Simulation summary

r2SCAN gives AlInZr6 (space group #123) an E above hull of 0.0 meV/atom, an E_coh of 5.32 eV atom⁻¹, a DOS at EF of 0.69 per eV per atom, a γ_band of 13.04 mJ/(mol K²) and a volumetric mass density of 6.62 g/cm^3.
r2SCAN+rVV10 predicts that BaK8Se6 (space group #121) has an E above hull of 27 meV/atom, an E_coh of 3.09 eV atom⁻¹, a DOS at EF of 0.24 per eV per atom, a γ_band of 8.7 mJ/(mol K²) and a volumetric mass density of 3.27 g/cm^3.
PBEsol+DMFT gives NiCoCaGe2 (space group #119) (under biaxial strain of -3% in the (001) plane, other dimensions fixed) a coefficient of the T-linear term in the electronic heat capacity of 11.525 mJ/(mol K²).
r2SCAN predicts that CoTa2Si2 (space group #12) has an E above hull of 37 meV/atom, an E_coh of 6.59 eV atom⁻¹, a DOS at EF of 0.28 per eV per atom, a γ_band of 3.30 mJ/(mol K²), a volumetric mass density of 11.37 g/cm^3 and a SOC-corrected formation energy of -0.601 eV atom⁻¹.
r2SCAN+U predicts that CrSnO4 (space group C2/m) has a 50 K vibrational entropy of 3.6 J/(mol K), a 100 K vibrational entropy of 18.0 J/(mol K), a 200 K vibrational entropy of 57.6 J/(mol K), a 298 K vibrational entropy of 96.0 J/(mol K), a 600 K vibrational entropy of 183.6 J/(mol K) and a 1000 K vibrational entropy of 255.6 J/(mol K).
r2SCAN predicts that Pt12MnTi3 (space group #123) has an E above hull of 0.0 meV/atom, an E_coh of 6.18 eV atom⁻¹, a DOS at EF of 0.49 per eV per atom, a γ_band of 18.4 mJ/(mol K²), a volumetric mass density of 17.51 g/cm^3 and a SOC-corrected formation energy of -0.822 eV atom⁻¹.
r2SCAN+rVV10 gives BiZnFr (space group #187) an E above hull of 0.0 meV/atom, a DOS at EF of 0.02 per eV per atom, a γ_band of 0.15 mJ/(mol K²), a volumetric mass density of 7.02 g/cm^3 and a SOC-corrected formation energy of -0.333 eV atom⁻¹.
r2SCAN predicts that Zr2Se3 (space group #12) has an E above hull of 12 meV/atom, an E_coh of 5.37 eV atom⁻¹, a DOS at EF of 0.50 per eV per atom, a γ_band of 5.95 mJ/(mol K²) and a volumetric mass density of 5.99 g/cm^3.
r2SCAN, harmonic, at constant volume predicts that ilmenite-type VCuO3 (space group #148) (element: Cu) has an isochoric heat capacity at 298 K from r2SCAN harmonic lattice dynamics of 96.0 J/(mol K).
r2SCAN predicts that Cu4Se3S (space group #31) has an E above hull of 34 meV/atom, an E_coh of 3.46 eV atom⁻¹, a DOS at EF of 0.75 per eV per atom, a γ_band of 14.16 mJ/(mol K²) and a volumetric mass density of 5.62 g/cm^3.
PBEsol+DMFT gives Al2Rh3La (space group #191) (fixed LaAg3Al2 cell) a coefficient of the T-linear term in the electronic heat capacity of 12.486 mJ/(mol K²).
r2SCAN predicts that PdNiLa3 (space group #11) has an E above hull of 36 meV/atom, an E_coh of 4.54 eV atom⁻¹, a DOS at EF of 0.84 per eV per atom, a γ_band of 9.85 mJ/(mol K²) and a volumetric mass density of 7.12 g/cm^3.
r2SCAN gives Y4PNS2 (space group P2/m) an E above hull of 80 meV/atom, an E_coh of 5.88 eV atom⁻¹, a DOS at EF of 0.29 per eV per atom, a γ_band of 5.44 mJ/(mol K²) and a volumetric mass density of 4.83 g/cm^3.
r2SCAN predicts that CuLaBaS3 (space group #62) has a 50 K vibrational entropy of 24.6 J/(mol K), a 100 K vibrational entropy of 75.6 J/(mol K), a 200 K vibrational entropy of 156.6 J/(mol K), a 298 K vibrational entropy of 211.2 J/(mol K), a 600 K vibrational entropy of 312.6 J/(mol K) and a 1000 K vibrational entropy of 388.2 J/(mol K).
r2SCAN gives Ge3TiO8 (space group #47) an orientation-averaged linear thermal expansion coefficient αL(300 K) of 4.912 10⁻⁶/K, a mode-averaged Grüneisen parameter at T = 300 K of 1.187, an isobaric heat capacity Cp at T = 300 K of 208.3 J/(mol K) and a S(298.15 K) of 168.5 J/(mol K).
ab initio molecular dynamics (r2SCAN, at a learned potential's melting point) gives In4K (space group #139) an AIMD enthalpy change on melting of 70.5 kJ/mol, a relative volume change upon fusion of 8.6 %, a volume of the solid at the calculated melting point from ab initio molecular dynamics of 31.86 Å3/atom, a density ρ in the molten state at the predicted melting temperature (ab initio MD) of 4.78 g/cm^3, an atom-averaged self-diffusivity of the melt at the predicted melting point from first-principles molecular dynamics of 2.0 10⁻⁵ cm²/s and an electronic density of states at the Fermi energy, N(EF), in the molten state at the predicted melting temperature (ab initio MD) of 0.47 per eV and atom.